First-principles data

compound	space group	method	result
InGaAl5P7	R3m	PET-OMat-S (machine-learned potential)	cell volume (hexagonal axes, Z = 3) 907.5 Å³; volume per atom 21.61 Å³
Y₂AsN	P4/mmm, tetragonal	HSE	cell volume 79.36 Å³; number of formula units Z 1
CsAsF6	R-3	CHGNet 0.3.0 (machine-learned potential)	cell volume (hexagonal axes) 462.0 Å³; number of formula units Z 3
double perovskite LiSm₂IrO₆	-	r²SCAN	cell volume (20 atoms) 234.8 Å³
Y₂Pd₆In	P-3m1, trigonal	GGA-PBEsol	cell volume (Z = 1) 164.9 Å³
Mg₃FeO₄	P-1, triclinic	r2SCAN+U	cell volume (8 atoms) 76.40 Å³
C₁₃H₇ClN₂O₂	P-1, triclinic	r2SCAN+rVV10	cell volume (Z = 2) 521.5 Å³
AlWO₅	P-1, triclinic	r2SCAN+rVV10	cell volume 155.3 Å³; number of atoms in the cell 14